Computed values

DFT (PBEsol) predicts that Ta4Rh5 (space group I4/mmm) has a unit cell volume of 274.7 Å³ and a number of atoms in the cell of 18. vdW-DF-cx predicts that VSi2 (space group I4/mmm) has a volume of the unit cell (6 atoms) of 76.86 Å³ and a volume per atom of 12.81 Å³.